{"compound": "UBa2Na3Se6", "space_group": "C2/m, #12", "method": "r2SCAN+rVV10", "band centre from the valence band top (filled shells, Se 4p) [eV]": -1.28}